Calculated properties

With r2SCAN, we obtain for Ga2 In6 Mg3 (I4/mmm, tetragonal) an absorptive part of the interband relative permittivity at 3 eV of 13 and an absorptive part of the interband relative permittivity at 5 eV of 2.1. Calculations on the (100) surface of PtSnS (Pca21) (15.3 Å film) with HSE06 yield a theoretical E<sub>g</sub> of 0.46 eV. With PET-OMat-S (machine-learned potential), we obtain for Al3 Au2 Cu2 In1 Te8 (C2, monoclinic) a G<sub>H</sub> of 18.55 GPa, a Young's modulus (Voigt–Reuss–Hill average) of 49.17 GPa, a frequency of the highest optical mode at Γ in the computed cell of 304.2 1/cm, an energy relative to the composition-weighted average of AuCuIn<sub>2</sub>Te<sub>4</sub> and AuCuAl<sub>2</sub>Te<sub>4</sub> in their I-4 forms of 5.445 meV/atom, a Hill-averaged Poisson ratio of 0.325 and a longitudinal sound speed in the polycrystalline material of 3.466 km s⁻¹. With r2SCAN and r2SCAN+rVV10, we obtain for Bi1 Cs3 O3 (P2<sub>1</sub>3, cubic) (remark: signs depend on the cell's orientation) an ionic contribution to the Pockels coefficient r<sub>41</sub> of -0.30 pm/V. With r2SCAN+rVV10, we obtain for C<sub>3</sub>H<sub>8</sub>NO<sub>6</sub>PZn (P2<sub>1</sub>/c, monoclinic) a hole effective mass along the b axis of 11 m0. With r2SCAN, we obtain for lithium orthotantalate (Li<sub>3</sub>TaO<sub>4</sub>) (P2/c, monoclinic) a bulk-to-shear modulus ratio of 1.65, a speed of sound (longitudinal) of 5.56 km s⁻¹, a transverse acoustic velocity of 3.22 km s⁻¹, a Debye velocity of 3.58 km s⁻¹, a Debye temperature of 506 K and a minimum lattice thermal conductivity of 1.5 W/mK. Calculations on Ag1 S2 Y1 (P2<sub>1</sub>2<sub>1</sub>2<sub>1</sub>, orthorhombic) with r2SCAN yield a theoretical E<sub>g</sub> (direct) of 1.925 eV. Calculations on free carriers (electrons) in beta-bismuth fluoride with r2SCAN + spin-orbit coupling yield a largest ratio of power factor to scattering time at 300 K of 16 ×10¹⁰ W/(m K² s), a largest ratio of power factor to scattering time at 600 K of 27 ×10¹⁰ W/(m K² s) and a largest ratio of power factor to scattering time at 900 K of 31 ×10¹⁰ W/(m K² s). With r2SCAN with HSE06 band edges, we obtain for a Zr<sub>Y</sub> center in O6 Sc1 Y3 (R-3, rhombohedral) (in the growth that favours it most) (remark: further charges may be stable) a defect formation energy at mid-gap of -1.17 eV. With r2SCAN, we obtain for a self-trapped hole polaron in stillwellite-type LaSiBO<sub>5</sub> (P3<sub>1</sub>, trigonal) an E<sub>ST</sub> of 0.99 eV, a trap level above the valence band edge of 2.42 eV and a structural distortion energy ΔE<sub>dist</sub> of 1.43 eV. Calculations on orthorhombic Ge<sub>2</sub>ON<sub>2</sub> (110) grown on orthorhombic SiSe<sub>2</sub> (100) with r2SCAN+rVV10 with HSE06 band edges yield a VBO (film relative to the substrate) of -0.72 eV and a CBO (film relative to the substrate) of 1.08 eV. Calculations on B2 Ir1 Pt3 (C2/m, monoclinic) with r2SCAN yield a volume of 12.9 Å3/atom. Calculations on Ba1 Sn2 Zn2 (P4/nmm, tetragonal) with r2SCAN yield an a-axis resistivity at 300 K of 15 μΩ cm and a c-axis resistivity at 300 K of 110 μΩ cm. With r2SCAN, we obtain for Ge1 O6 Pd1 Ru1 (P4<sub>2</sub>nm, tetragonal) a m* of holes parallel to the (001) plane of 8.6 m0 and a c-axis hole effective mass of 0.95 m0. With r2SCAN+U, we obtain for In3 O6 V1 (R-3, rhombohedral) a V<sub>zz</sub>(In) of -5.89 ×10²¹ V/m², an In quadrupolar asymmetry parameter η<sub>Q</sub> of 0.69, a modulus of the indium nuclear quadrupole coupling e²Qq/h of 110 MHz and a highest In NQR frequency of 17.6 MHz. Calculations on SrCuGa2Sn (Imm2) with PBEsol yield a longitudinal sound speed in the polycrystalline material of 3.837 km s⁻¹, a v<sub>t</sub> (polycrystal) of 2.002 km s⁻¹ and a Debye temperature Θ<sub>D</sub> from the average sound velocity of 241.7 K. Calculations on antifluorite lithium selenide (Fm-3m, cubic) with r2SCAN + spin-orbit coupling yield a spin-orbit split-off energy of 0.38 eV, a SOC-induced valence-band spin splitting of 0.00 meV, a k-linear spin-splitting coefficient of the valence band of 0.00 eV Å, a conduction-band spin splitting of 0.00 meV and a CB spin-splitting coefficient α of 0.00 eV Å. Calculations on B6 Fe20 Nb3 (Fm-3m, cubic) with r2SCAN+DMFT at 600 K with a fixed double counting yield a spectral weight on magnetic ions normalised to the total at the poorer edge of the DMFT energy gap, assigned 0 if there is no gap or a broad band sets it of 0.00 % and a DMFT average long-lived local moment per Fe atom of 0.72 μ_B. Calculations on Ca on Hf's site next to interstitial F in monoclinic HfO2 (P21/c) with r2SCAN (remark: Ca_Hf–F_i(-1) can rearrange into a lower defect; the host may rearrange around Ca_Hf–F_i(-1); Ca_Hf–F_i can rearrange into a lower defect) yield a transition level ε(−1/−3) measured from the VBM of 1.27 eV. With r2SCAN, we obtain for Ag4 Pd5 Pt1 (P4/mmm, tetragonal) a saturation magnetisation μ_0M_s of 0.068 T and a Fermi-level spin polarization of -32 %. With r2SCAN, we obtain for Al3 Co1 Hf1 (Pnma, orthorhombic) a real part of the dielectric constant at a wavelength of 633 nm of 3.3 and an Im(ε) at 633 nm of 18. With r2SCAN with HSE06 band edges, we obtain for Hf3 O12 Sn1 Sr4 (P-1, triclinic) a p-type pinning energy E<sub>pin</sub>(p) − E<sub>VBM</sub> of 0.92 eV and an n-type Fermi-level limit below the conduction band edge of 1.46 eV. With r2SCAN+U+rVV10, we obtain for cesium tetrachlorocuprate(II) (Cs<sub>2</sub>CuCl<sub>4</sub>) (Pnma, orthorhombic) a ⟨V<sub>Bader</sub>⟩(Cs) of 37.7 Å^3, a ⟨V<sub>Bader</sub>⟩(Cu) of 12.8 Å^3 and a ⟨V<sub>Bader</sub>⟩(Cl) of 33.2 Å^3. With r2SCAN+U, we obtain for Ca1 Cr1 La2 O6 (P-1, triclinic) a ΔH<sub>f</sub> of -3.20 eV/atom.